Computed values

Mn-Ni-Li compound MnNi2Li (Fm-3m, no. 225) | r²SCAN | total spin moment 4.50 μB/formula unit